DFT results

When orthorhombic ZnPr2Ge4 (#62) is calculated with PBEsol, the unit cell volume is 591.6 Å³ and the number of formula units Z is 4. We ran PBE on A7 antimony and found that its cell volume V (hexagonal axes) is 190.6 Å³, its number of atoms in the cell is 6 and its volume per atom is 31.77 Å³. When monoclinic Pt4GeSi3 (#6) is calculated with PET-OMat-S (machine-learned potential), the volume of the unit cell is 125.6 Å³ and the number of formula units Z is 1. When trigonal Zn2SrN2 (#164) is calculated with r2SCAN, the conventional cell volume (5 atoms) is 67.46 Å³. We ran PET-MAD-S 1.6 (machine-learned potential) on InCdF3 (Pm-3m) and found that its unit-cell volume is 85.24 Å³, its number of atoms in the cell is 5 and its volume per atom is 17.05 Å³. We ran r2SCAN+rVV10 on tetragonal magnesium acetylide (MgC2) (#136) and found that its unit cell volume is 75.51 Å³ and its number of formula units Z is 2. We ran PBE on TiWO5 (Pm) and found that its cell volume V (Z = 2) is 171.8 Å³ and its volume per atom is 12.27 Å³. We ran BLYP on russellite bismuth tungstate and found that its unit cell volume is 560.9 Å³ and its number of formula units Z is 4. When rhombohedral NiPdSi4 (#166) is calculated with PBE, the unit cell volume (hexagonal axes) is 269.8 Å³, the number of formula units Z is 3 and the volume per atom is 14.99 Å³. We ran r2SCAN+SOC on Zr2AuC (R-3m) and found that its unit cell volume (hexagonal axes, 12 atoms) is 204.5 Å³. We ran PBEsol on TlCuTiSe3 (P21/m) and found that its volume of the unit cell (12 atoms) is 264.3 Å³. We ran SevenNet-l3i5 (machine-learned potential) on rock-salt lanthanum arsenide and found that its cell volume V is 237.0 Å³ and its number of atoms in the cell is 8. When orthorhombic Ru4Fe2Ti3Si3 (#44) is calculated with rev-vdW-DF2, the cell volume V (Z = 2) is 305.7 Å³ and the volume per atom is 12.74 Å³. We ran r2SCAN on cubic Pd3SmS4 (#223) and found that its volume of the unit cell (16 atoms) is 301.6 Å³. When triclinic CrMn3O6 (#1) is calculated with r2SCAN+U, the cell volume V is 101.6 Å³ and the number of formula units Z is 1. We ran PET-OMat-S (machine-learned potential) on monoclinic Pt5B2 (#15) and found that its volume of the conventional unit cell is 382.3 Å³, its number of formula units Z is 4 and its volume per atom is 13.65 Å³. We ran r2SCAN on FeCo2Ni2 (P-4m2) and found that its cell volume V is 217.4 Å³ and its number of formula units Z is 4. When cubic zinc oxide (ZnO) (#216) is calculated with PBEsol+U, the unit-cell volume (Z = 4) is 95.51 Å³. When trigonal Zn2Cu2MgSr (#164) is calculated with PBEsol, the unit cell volume is 113.5 Å³, the number of formula units Z is 1 and the volume per atom is 18.91 Å³. We ran HSE06 on Ba8ZnB6N12 (Fd-3m) and found that its volume of the conventional unit cell is 3845 Å³, its number of atoms in the cell is 216 and its volume per atom is 17.80 Å³. We ran PET-OMat-S (machine-learned potential) on trigonal Au2NiSb6 (#162) and found that its conventional cell volume (Z = 1) is 227.1 Å³. We ran r2SCAN on orthorhombic ordered Ba0.5Sr0.125Ca0.375 (#31) and found that its cell volume V is 891.0 Å³ and its number of atoms in the cell is 16. We ran r2SCAN on hexagonal InNiY (#189) and found that its cell volume is 180.2 Å³ and its number of atoms in the cell is 9. We ran HSE06 on MnMo4 (R-3m) (remark: not the ground state; doubtful) and found that its unit-cell volume (hexagonal axes) is 230.8 Å³, its number of formula units Z is 3 and its volume per atom is 15.39 Å³. We ran SevenNet-l3i5 (machine-learned potential) on CuSiO3 (Pmn21) and found that its unit-cell volume (Z = 2) is 137.4 Å³. We ran r2SCAN on orthorhombic CuPt14Pd (#38) and found that its volume of the conventional unit cell is 483.2 Å³, its number of formula units Z is 2 and its volume per atom is 15.10 Å³. We ran MACE-MPA-0 (machine-learned potential) on orthorhombic SnZrSrBaO6 (#47) and found that its cell volume is 146.7 Å³ and its number of formula units Z is 1. We ran PBEsol on orthorhombic Ag3Cl2At (#44) (remark: doubtful: it relaxed to a cell whose proportions differ from the given one's by over 8%) and found that its unit cell volume is 344.2 Å³ and its number of formula units Z is 2. When tetragonal Sr2BaSiO5 (#140) is calculated with r2SCAN, the unit cell volume is 535.3 Å³, the number of formula units Z is 4 and the volume per atom is 14.87 Å³. We ran HSE06 on tetragonal SnZn2Te4 (#82) and found that its cell volume is 453.6 Å³ and its number of atoms in the cell is 14. When rock-salt hafnium carbide (#225) is calculated with LDA, the cell volume (Z = 4) is 95.96 Å³. When SnPb5SiC (I-4) is calculated with HSE12s, the unit cell volume (16 atoms) is 490.3 Å³ and the volume per atom is 30.64 Å³.